r2SCAN run on BaPbO2 (P4/mmm) finished: unit cell volume (4 atoms) = 78.25 Å³
r2SCAN run on monoclinic LiAgSnF6 (Pc) finished: unit cell volume (18 atoms) = 243.5 Å³, volume per atom = 13.53 Å³
r2SCAN+rVV10 run on rhombohedral Rb4PbBr6 (R-3c) finished: unit cell volume (hexagonal axes, 66 atoms) = 2467 Å³
r2SCAN run on orthorhombic titanium orthosilicate (Cmmm) finished: unit cell volume = 109.1 Å³, number of atoms in the cell = 12
r2SCAN+SOC run on Pd2Bi (Cmc21) finished: unit cell volume (Z = 8) = 457.4 Å³, volume per atom = 19.06 Å³
PBEsol run on B2 GdAg (Pm-3m) finished: unit cell volume (Z = 1) = 47.09 Å³
r2SCAN run on monoclinic Cs2TiMo3O12 (C2) finished: unit cell volume = 714.6 Å³, number of formula units Z = 2
PET-OMAD-S+D3(BJ) (machine-learned potential) run on triclinic ScSe2 (P-1) finished: unit cell volume = 135.5 Å³, number of atoms in the cell = 6
LDA run on orthorhombic ordered Sn0.25Ge0.5Si0.25O2 (Pmmm) finished: unit cell volume = 116.1 Å³, number of atoms in the cell = 12
r2SCAN run on NaOsO3 (R3) finished: unit cell volume (hexagonal axes) = 511.5 Å³, number of atoms in the cell = 30, volume per atom = 17.05 Å³
HSEsol run on orthorhombic NbPdGe (Pnma) finished: unit cell volume (Z = 4) = 184.3 Å³, volume per atom = 15.36 Å³
r2SCAN run on hexagonal YRh4Al6 (P-6m2) finished: unit cell volume (11 atoms) = 175.9 Å³